Calculated properties

Crystal, Symmetry, Theory, Result
Bi2PSc4Se, "P2/m, No. 10", DFT-r2SCAN, bare intraband plasma frequency ħω_p 3.30 eV; lowest unscreened intraband plasma energy over electric-field directions 2.74 eV; lowest bulk plasmon energy 16.40 eV; solar absorptance αs (opaque) 57 %; visible transmittance T_vis at a film thickness of 10 nm 31 %; hyperbolic spectral bandwidth Δ(ħω) 0.00 eV
KTiS2, R-3m, DFT-r2SCAN, bare intraband plasma frequency ħω_p 1.49 eV; lowest unscreened intraband plasma energy over electric-field directions 0.02 eV; lowest bulk plasmon energy 1.35 eV; above-plasmon transparency window width 0.82 eV; solar absorptance αs (opaque) 74 %; visible transmittance T_vis at a film thickness of 10 nm 84 %
BaIn2MgZn, "I-4m2, No. 119", DFT-r2SCAN, bare intraband plasma frequency ħω_p 4.75 eV; lowest unscreened intraband plasma energy over electric-field directions 4.58 eV; lowest bulk plasmon energy 10.53 eV; Q_LSP (−ε′/ε″) at 633 nm 0.01; solar absorptance αs (opaque) 42 %; visible transmittance T_vis at a film thickness of 10 nm 23 %
Ca4Mg2Zn3, "C2/m, No. 12", DFT-r2SCAN, bare intraband plasma frequency ħω_p 4.15 eV; lowest unscreened intraband plasma energy over electric-field directions 3.54 eV; lowest bulk plasmon energy 10.40 eV; Q_LSP (−ε′/ε″) at 633 nm 1.5; solar absorptance αs (opaque) 26 %; visible transmittance T_vis at a film thickness of 10 nm 49 %
Ca8Pd2Rh3, "Cmmm, No. 65", DFT-r2SCAN, bare intraband plasma frequency ħω_p 2.76 eV; lowest unscreened intraband plasma energy over electric-field directions 2.51 eV; lowest bulk plasmon energy 9.57 eV; Q_LSP (−ε′/ε″) at 633 nm 0.48; solar absorptance αs (opaque) 43 %; visible transmittance T_vis at a film thickness of 10 nm 39 %
La2Zn3, Fdd2, DFT-r2SCAN, bare intraband plasma frequency ħω_p 2.45 eV; lowest unscreened intraband plasma energy over electric-field directions 2.12 eV; lowest bulk plasmon energy 11.73 eV; Q_LSP (−ε′/ε″) at 633 nm 0.50; solar absorptance αs (opaque) 33 %; visible transmittance T_vis at a film thickness of 10 nm 24 %
CaCu2ZnGa, Imm2, DFT-r2SCAN, bare intraband plasma frequency ħω_p 6.10 eV; lowest unscreened intraband plasma energy over electric-field directions 5.59 eV; lowest bulk plasmon energy 11.97 eV; Q_LSP (−ε′/ε″) at 633 nm 1.1; solar absorptance αs (opaque) 26 %; visible transmittance T_vis at a film thickness of 10 nm 31 %
CuMg2Pd5, "Pbam, No. 55", DFT-r2SCAN, bare intraband plasma frequency ħω_p 4.59 eV; lowest unscreened intraband plasma energy over electric-field directions 4.14 eV; Q_LSP (−ε′/ε″) at 633 nm 0.35; solar absorptance αs (opaque) 36 %; visible transmittance T_vis at a film thickness of 10 nm 27 %; hyperbolic spectral bandwidth Δ(ħω) 0.00 eV